r²SCAN with HSE06 band edges predicts that O_F in calcium indium fluoride CaIn2F8 (C2/m) (Wyckoff position 8j (0.14, 0.19, 0.32)) (remark: further charges may be stable) has a (3+/2+) CTL above the VBM of 1.06 eV, a (3+/2+) CTL below the CBM of 5.84 eV, a (2+/+) CTL above the VBM of 1.41 eV, a (2+/+) CTL below the CBM of 5.49 eV, a (+/0) CTL above the VBM of 1.92 eV and a (+/0) CTL below the CBM of 4.98 eV.
PBE0 predicts that the Ga_Al–H_i complex in α-alumina has a (+/-) CTL above the VBM of 5.72 eV.